Simulation summary

[r²SCAN] Sc4As2O(001) slab (I4/mmm): Ead (intact NH3, r2SCAN) = -1.09 eV